Computed values

1. monoclinic NaCu15Mo8O32 [C2, no. 5]: r2SCANh total spin moment per formula unit 0.00 μB
2. Sr2NiO3I [P4/nmm]: rMGGAC (remark: another spin order may be lower) total spin moment per formula unit 1.05 μB
3. orthorhombic TiFeNiIr [Pmmm, no. 47]: r2SCAN total spin moment per formula unit 2.67 μB
4. tetragonal Ti2AuGa [I-4m2, no. 119]: r2SCAN (remark: the magnetic order is undecided) total spin moment per formula unit 2.10 μB
5. monoclinic Sr2Cr(CO3)F5 [P2_1/c, no. 14]: r2SCAN+U total spin moment per formula unit 3.0 μB
6. cubic VMnCoGa [F-43m, no. 216]: r2SCAN total spin moment per formula unit 0.01 μB
7. RhPdAg4 [Pmmm]: N12 (remark: another spin order may be lower) total spin moment per formula unit 0.53 μB
8. MnCo4Ga3 [R-3m]: SCAN+rVV10 (remark: other calculations of this phase find no net moment) total spin moment per formula unit 5.99 μB
9. Gd3InP3 [Pnma]: PBE+U (remark: another spin order may be lower) total spin moment per formula unit 21.82 μB
10. rhombohedral VPbO2 [R-3m, no. 166]: BLYP (remark: another spin order may be lower) total spin moment per formula unit 1.79 μB
11. tetragonal CeCuOS [P4/nmm, no. 129]: r2SCAN total spin moment per formula unit 1.0 μB
12. Ti2ZnO [P63/mmc]: r2SCAN total spin moment per formula unit 0.00 μB
13. orthorhombic ScTi3N4 [Cmmm, no. 65]: LDA total spin moment per formula unit 0.00 μB
14. cubic Nb3Te [Pm-3n, no. 223]: r2SCAN total spin moment per formula unit 0.00 μB
15. Sc3Hf2Sb3 [P63/mcm]: r2SCAN total spin moment per formula unit 0.00 μB
16. monoclinic yttrium niobate [P2/c, no. 13]: PBEsol total spin moment per formula unit 0.00 μB